crystal  symmetry  functional  cell volume (Z = 4) [Å³]
BaCuSi  P213  r2SCAN  289.8